- tetragonal LaCuOSe [No. 129]: DFT-PBEsol cell volume V 139.2 Å³, number of formula units Z 2
- Ni2InSb [Fm-3m]: MACE-MPA-0 (machine-learned potential) volume of the unit cell 262.3 Å³, number of formula units Z 4, volume per atom 16.39 Å³
- BaMg2O3 [P-3m1]: DFT-r2SCAN cell volume (Z = 1) 75.96 Å³
- tetragonal Ca₂AuIn [No. 123]: DFT-r2SCAN cell volume (4 atoms) 103.5 Å³, volume per atom 25.88 Å³
- rhombohedral Pb₂Hg₂SSe₃ [No. 160]: MACE-MPA-0 (machine-learned potential) cell volume (hexagonal axes) 823.3 Å³, number of formula units Z 3
- cubic Na₃TeF [No. 221]: DFT-HSE06 cell volume V (Z = 1) 103.2 Å³
- NbWMo2 [Imm2]: DFT-HSE06 volume of the unit cell 128.2 Å³, number of formula units Z 2, volume per atom 16.02 Å³
- hexagonal SrAg₂Al₃ [No. 191]: DFT-PBEsol conventional cell volume 118.6 Å³, number of atoms in the cell 6
- zinc-blende AlAs [No. 216]: DFT-PBE cell volume V 188.5 Å³, number of atoms in the cell 8
- rhombohedral LaPd₄CuZn₂ [No. 166]: DFT-r2SCAN volume of the unit cell (hexagonal axes) 406.6 Å³, number of atoms in the cell 24
- Sn2HgBi2 [P4/mbm]: PET-OMat-S (machine-learned potential) unit cell volume (Z = 2) 322.0 Å³
- zinc-blende CdTe [No. 216]: PBE+D3 unit-cell volume 281.1 Å³, number of formula units Z 4, volume per atom 35.14 Å³
- monoclinic YAl₂InN₄ [No. 10]: WC unit cell volume 87.88 Å³, number of atoms in the cell 8
- tetragonal CePt₄Al₄ [No. 129]: DFT-r2SCAN cell volume V 306.4 Å³, number of formula units Z 2
- SrZr2NbN5 [Cmc21]: DFT-r2SCAN unit cell volume (Z = 4) 474.5 Å³
- K2CuGaCl6 [Fm-3m]: r2SCAN+rVV10 volume of the unit cell 911.2 Å³, number of atoms in the cell 40
- CuAu-ordered Ga₂PAs [No. 115]: PET-OMAD-S (machine-learned potential) conventional cell volume 85.47 Å³, number of formula units Z 1
- orthorhombic Ag₃Sb [No. 25]: DFT-PBEsol volume of the conventional unit cell (Z = 1) 75.46 Å³
- orthorhombic ZrSi [No. 65]: DFT-r2SCAN unit cell volume (Z = 2) 73.14 Å³
- Nb7SeS [C2/m]: DFT-r2SCAN conventional cell volume 658.8 Å³, number of formula units Z 4, volume per atom 18.30 Å³
- orthorhombic VIrGe [No. 62]: DFT-r2SCAN unit-cell volume (12 atoms) 179.0 Å³
- orthorhombic SeO₂ [No. 26]: r2SCAN+D3(BJ) unit cell volume 168.2 Å³, number of atoms in the cell 12
- langbeinite-type Cs₂Mg₂Mo₃O₁₂: DFT-r2SCAN volume of the unit cell (76 atoms) 1287 Å³
- trigonal AgCuCl₆ [No. 149]: DFT (LDA) unit cell volume 156.8 Å³, number of atoms in the cell 8, volume per atom 19.61 Å³